In the lab, SnS2 (CdI2 type, P-3m1) shows a smallest direct gap of 2.88 eV (single crystal, forbidden direct transitions, optical absorption) and a band gap of 2.22 eV (single crystal, 300 K, indirect, allowed transitions, optical absorption).
Q: What does HSE06 give for SnS2 in R-3m?
A: The calculated smallest direct gap is 2.63 eV, the calculated electronic band gap E_g with SOC included is 2.31 eV and the calculated lowest direct bandgap including spin-orbit interaction is 2.62 eV.

Q: What does LDA give for Hf2TiSe6 in C2/m (-0.5% uniaxial strain along [010])?
A: The average DOS within approximately ±0.2 eV of the Fermi level is 0.124 states/eV per atom.

Task: estimate the r2SCAN result for a dilute Te solute in L10 MnIr in P4/mmm (remark: it replaces Ir).
Answer: solution energy at the solubility limit 1.84 eV and volume change of the host lattice 10.2 Å³ per solute atom

Task: estimate the HSE06 result for Cu substituting for Al in purple plague (AuAl2) in Fm-3m (1 in 32) (remark: doubtful).
Answer: energy of substitution 1.0 eV

Q: What does r2SCAN give for MnFe4Pd2Ni in P4/mmm (+2.4% uniaxial strain along [100], other dimensions held)?
A: The average nearest-neighbor distance is 2.616 angstrom, the shortest bond length from Ni to its first coordination sphere is 2.528 angstrom and the distance from Ni to its farthest first-shell neighbor is 2.734 angstrom.

Q: What does r2SCAN give for C10H24Br6Ga2P2 in P-1?
A: The r2SCAN band gap without spin-orbit coupling is 4.61 eV.

Q: What does r2SCAN+rVV10 give for VTe4 in P4/mcc?
A: The absolute local spin moment on V including SOC is 1.82 μB.

Task: estimate the r2SCAN result for RhPdAl in I4mm.
Answer: N(E_F) 0.47 per eV per atom

Task: estimate the r2SCAN+rVV10 result for Cs2AgHgCl6 in I4/mmm.
Answer: conduction-band effective mass parallel to the ab plane 1.6 m_e and electron mass parallel to the c-axis 0.86 m_e

Task: estimate the r2SCAN shifted to the HSE06 gap result for KV3O6(SeO3)2 in P63.
Answer: static index of refraction (electronic only) 2.08, optical dielectric constant 4.35, real part of the complex refractive index at 589 nm 2.17, static electronic birefringence 0.271, birefringence value (Δn) at λ = 589 nm 0.303 and V-number 18

Task: estimate the r2SCAN result for Y2ReC2 in Pnma.
Answer: orbital-resolved DOS at E_F for Y 4d (eV⁻¹ per Y atom) 0.46, orbital-resolved DOS at E_F for Re 5d (eV⁻¹ per Re atom) 0.44 and orbital-resolved DOS at E_F for C 2p (eV⁻¹ per C atom) 0.13

Task: estimate the PBEsol+DMFT result for iridium replacing platinum (site 2 of 5) in CrPt12Sn3 in P4/mmm (substitution level 1/24).
Answer: largest paramagnetic-state d-shell local moment at long times 3.778 μB and largest instantaneous d-shell moment m_inst 3.958 μB

Q: What does r2SCAN+rVV10 give for sulfur replacing bromine (site 1 of 2) in KTlPb2Br6 in R3 (substitution level 1/18)?
A: The total spin moment per cell is 1 μB and the maximum site-projected spin moment is 0.390 μB.

Q: What does r2SCAN give for Ti3CrC in C2/m?
A: The mean atomic volume is 15 A^3/atom.

Q: What does r2SCAN give for Ce6Os2Pb in C2/m?
A: The mean atoms-in-molecules (AIM) basin volume for Ce is 23.5 Å3, the mean atoms-in-molecules (AIM) basin volume for Os is 25.7 Å3 and the mean atoms-in-molecules (AIM) basin volume for Pb is 41.1 Å3.

Task: estimate the r2SCAN+U result for CrW2O6 in P3.
Answer: valence band edge splitting ΔE_v between spin channels 2.61 eV and energy of the other spin channel's band edge above the conduction band minimum 0.79 eV

Task: estimate the r2SCAN result for ScNb2GeC in Cmcm (spin-orbit: if heavy).
Answer: phonon-limited resistivity at 300 K along the most conductive direction (r2SCAN, with any spin-orbit correction) 22.62 μΩ cm, ratio of worst-direction to best-direction resistivity in r2SCAN, after any SOC correction 3.04, r2SCAN Ziman electron-phonon resistivity at 77 K, SOC-corrected where applicable 4.76 μΩ cm, r2SCAN phonon-limited temperature coefficient of resistivity α at 300 K with any correction for spin-orbit coupling 0.390 % per K, r2SCAN Drude scattering time τ of electrons at 300 K, including any SOC correction 10.1 fs and r2SCAN plasma energy including any spin-orbit correction 3.58 eV

Q: What does HSE06 give for Ba2Ac2FeCrTi2O12 in I-42d?
A: The calculated bandgap is 3.2 eV.

Task: estimate the r2SCAN result for KNa2AsO4 in I-42m.
Answer: mean atomic volume 15 A^3/atom

Task: estimate the r2SCAN result for Sr4Pt3Si in Pmm2.
Answer: mean atoms-in-molecules (AIM) basin volume for Sr 20.8 Å3, mean atoms-in-molecules (AIM) basin volume for Pt 36.1 Å3 and mean atoms-in-molecules (AIM) basin volume for Si 29.2 Å3

Q: What does r2SCAN give for Y3Mg3Au2Zn in P-62m?
A: The K_0 is 71 GPa.

Task: estimate the HSE06 result for CsSb5Te8 in C2/m.
Answer: calculated bandgap 0.6 eV

Task: estimate the r2SCAN + spin-orbit coupling result for free holes in BaCuN in C2/c (remark: The undoped crystal's own electrons and holes change the coefficient by 10 μV/K or more up to 10²⁰ per cm³ at 300 K, up to 10²⁰ at 600 K and up to 10²¹ at 900 K, and the second set's often at heavier doping and lower temperature too. Those values, of which some even have their sign reversed, hang on the gap, and on giving electrons and holes the same relaxation time. r2SCAN can close a real gap. HSE06 gives these bands a gap of 0.55 eV).
Answer: Seebeck coefficient S at T = 300 K and doping concentration 1e+18 cm⁻³ -41 μV/K, Seebeck coefficient S at T = 300 K and doping concentration 1e+19 cm⁻³ -13 μV/K, Seebeck coefficient S at T = 300 K and doping concentration 1e+20 cm⁻³ 100 μV/K and Seebeck coefficient S at T = 300 K and doping concentration 1e+21 cm⁻³ 55 μV/K

Q: What does r2SCAN give for a Rh2NbAl(103) slab in P4/mmm?
A: The surface energy is 2.5 J/m^2.

Task: estimate the r2SCAN result for La4GePTe2 in P2/m.
Answer: mean atomic volume 32 A^3/atom

Q: What does r2SCAN give for zinc replacing cobalt in full-Heusler MnCo2Al (substitution level 1/16)?
A: The average DOS within approximately ±0.4 eV of the Fermi level is 0.561 states/eV per atom, the spin polarization P close to the Fermi level is 26.34 %, the total spin moment per cell is 35.44 μB and the maximum site-projected spin moment is 3.052 μB.

Task: estimate the r2SCAN result for Ca3Ti2O7 in Cmc2_1.
Answer: Ca-projected ⟨ω_ph⟩ 210 1/cm, Ti-projected ⟨ω_ph⟩ 309 1/cm and O-projected ⟨ω_ph⟩ 403 1/cm

Q: What does r2SCAN give for Ni2AgSn4 in R-3m?
A: The N(E_F) with SOC is 0.35 per eV per atom.

Task: estimate the r2SCAN+rVV10 result for PtTeSe in P3m1.
Answer: plasma energy 3.16 eV, root-mean-square Fermi velocity 5.31 ×10⁵ m/s, ρ_0λ product 27.8 ×10⁻¹⁶ Ω m², lowest free-carrier plasma energy 3.12 eV, ħω_p (max) 3.19 eV and resistivity–mean free path product along the best axis 27.0 ×10⁻¹⁶ Ω m²

Task: estimate the r2SCAN+U and HSE06 result for NiAlS2 in I2_12_12_1.
Answer: vibrational frequency with the highest IR intensity 440 1/cm, integrated molar absorption coefficient of the strongest IR band 379 km/mol, combined IR intensity of all vibrational modes 1288 km/mol and highest LO frequency of the IR-active modes 493 1/cm

Q: What does r2SCAN shifted to the HSE06 gap + spin-orbit coupling give for Bi2ScGaO6 in P2_1/c?
A: The static index of refraction (electronic only) is 2.48, the optical dielectric constant is 6.16, the real part of the complex refractive index at 589 nm is 2.62, the static electronic birefringence is 0.056, the birefringence value (Δn) at λ = 589 nm is 0.066 and the V-number is 14.

Task: estimate the r2SCAN result for Y3Bi5O12 in I-43m (remark: signs depend on the cell's orientation).
Answer: SHG coefficient d14 3.82 pm/V